{"formula": "monoclinic C₁₀H₁₄S₂", "sg": "C2/c, No. 15", "xc": "HSE", "calculated minimum direct band gap [eV]": 4.18, "calculated energy gap including spin-orbit interaction [eV]": 4.18}
{"formula": "RbAgCl2", "sg": "Cmcm", "xc": "r2SCAN+rVV10", "E_f [eV/atom]": -1.46}
{"formula": "monoclinic RbAgHfTe₃", "sg": "P2₁/m, No. 11", "xc": "HSE", "calculated electronic band gap [eV]": 0.74}
{"formula": "amorphous arsenic-tellurium-selenium (50 at.% As, 40 at.% Te and 10 at.% Se)", "xc": "r2SCAN+rVV10", "remark": "a learned potential made the glass", "⟨Z*⟩ of As [e]": 0.74, "⟨Z*⟩ of Se [e]": -1.53, "⟨Z*⟩ of Te [e]": -0.55}